Q: What does DFT (LDA) give for Y2PdSn [Amm2]?
A: The cell volume V (Z = 2) is 189.0 Å³.